Q: What does WC give for rock-salt GaN (Fm-3m)?
A: The unit-cell volume is 76.68 Å³, the number of atoms in the cell is 8 and the volume per atom is 9.585 Å³.

Task: estimate the PBEsol result for hexagonal TiReSi (P-62m).
Answer: conventional cell volume 126.8 Å³ and number of atoms in the cell 9

Q: What does PET-OMat-S (machine-learned potential) give for orthorhombic Rb2PdOSe (Imm2)?
A: The unit cell volume is 250.9 Å³ and the number of atoms in the cell is 10.

Task: estimate the MACE-MPA-0 (machine-learned potential) result for Nb2CuCo (P4/mmm).
Answer: unit cell volume 59.11 Å³, number of formula units Z 1 and volume per atom 14.78 Å³

Q: What does r2SCAN give for tetragonal LiGdCr2O8 (I-4m2)?
A: The cell volume (24 atoms) is 312.5 Å³.

Task: estimate the PW91 result for HgZnSe2O8 (Pm).
Answer: cell volume 162.0 Å³ and number of formula units Z 1

Q: What does r2SCAN give for orthorhombic GaPO4 (C222_1)?
A: The conventional cell volume (24 atoms) is 335.4 Å³ and the volume per atom is 13.97 Å³.

Q: What does WC give for tetragonal CaLaS2 (P4/mmm)?
A: The unit cell volume (4 atoms) is 95.34 Å³.

Task: estimate the Stillinger-Weber (force field) result for cubic ZnTe (F-43m).
Answer: cell volume V (Z = 4) 227.1 Å³ and volume per atom 28.39 Å³

Q: What does MACE-MPA-0 (machine-learned potential) give for tetragonal Ti3Pd5 (P4/mmm)?
A: The volume of the unit cell (Z = 1) is 126.8 Å³ and the volume per atom is 15.85 Å³.

Q: What does optB86b-vdW give for cubic Mn3Ni (Pm-3m) (remark: doubtful)?
A: The unit cell volume (Z = 1) is 41.72 Å³ and the volume per atom is 10.43 Å³.

Q: What does PBEsol give for tetragonal SrNi2Sb2 (P4/nmm)?
A: The volume of the conventional unit cell (Z = 2) is 201.0 Å³ and the volume per atom is 20.10 Å³.

Q: What does SevenNet-l3i5 (machine-learned potential) give for monoclinic GaAl3N3As (Pm)?
A: The cell volume V is 108.1 Å³ and the number of atoms in the cell is 8.

Q: What does MACE-MPA-0 (machine-learned potential) give for rhombohedral CoSnO3 (R-3)?
A: The unit-cell volume (hexagonal axes, Z = 6) is 356.5 Å³.

Task: estimate the r2SCAN result for orthorhombic ZnScMoS4 (Imma).
Answer: volume of the conventional unit cell (28 atoms) 554.1 Å³

Q: What does r²SCAN+rVV10 give for rhombohedral TlInAl2Br8 (R-3)?
A: The volume of the unit cell (hexagonal axes, Z = 3) is 1189 Å³.

Task: estimate the r²SCAN+rVV10 result for rhombohedral B3N3H3F3 (R-3c).
Answer: volume of the unit cell (hexagonal axes, Z = 6) 717.1 Å³

Q: What does PBEsol give for Ag8Al (I4/mmm)?
A: The conventional cell volume (Z = 2) is 296.4 Å³.

Task: estimate the PET-MAD-S 1.6 (machine-learned potential) result for RuAg (Pm-3m).
Answer: unit cell volume 30.45 Å³, number of formula units Z 1 and volume per atom 15.22 Å³

Q: What does PET-MAD-S 1.6 (machine-learned potential) give for rhombohedral ordered CdSe0.8Te0.2 (R3m)?
A: The conventional cell volume (hexagonal axes) is 901.8 Å³ and the number of atoms in the cell is 30.

Task: estimate the r²SCANh result for monoclinic Rb16Li7AuAl8H48 (C2/m).
Answer: unit cell volume 2355 Å³, number of formula units Z 2 and volume per atom 14.72 Å³

Task: estimate the PBE result for orthorhombic ZrMn6Ga6 (Immm).
Answer: unit-cell volume (Z = 2) 367.1 Å³

Task: estimate the r2SCAN result for Ca4Sn2Se7S (Pm).
Answer: conventional cell volume 361.9 Å³, number of formula units Z 1 and volume per atom 25.85 Å³

Q: What does PBEsol give for fcc Co?
A: The cell volume (4 atoms) is 41.53 Å³.

Task: estimate the PBEsol result for Ga4SeS3 (Pm).
Answer: unit cell volume 182.4 Å³, number of formula units Z 1 and volume per atom 22.80 Å³

Task: estimate the r²SCAN+rVV10 result for tetragonal ordered SrMg0.5Hg0.5PF (P-4m2).
Answer: cell volume (8 atoms) 156.6 Å³

Q: What does HSE06 give for SrCaB5O9Cl·H2O (P1)?
A: The conventional cell volume (20 atoms) is 210.2 Å³ and the volume per atom is 10.51 Å³.

Task: estimate the PBEsol result for tetragonal Ba2Zn2As2O (I4/mmm).
Answer: cell volume V 317.6 Å³ and number of atoms in the cell 14

Task: estimate the r2SCAN result for monoclinic Hf2Ag3B3 (C2/c).
Answer: volume of the conventional unit cell 869.1 Å³ and number of atoms in the cell 64

Q: What does r²SCAN+D4 give for monoclinic (ClO2)ClO4 (Cc)?
A: The unit cell volume (Z = 4) is 449.0 Å³ and the volume per atom is 14.03 Å³.

Task: estimate the PBE result for cubic CaSrCrBiSe6 (F-43m).
Answer: unit cell volume 1139 Å³ and number of atoms in the cell 40

Task: estimate the PBE result for rhombohedral InGa3P2Sb2 (R3m).
Answer: volume of the unit cell (hexagonal axes) 641.2 Å³ and number of formula units Z 3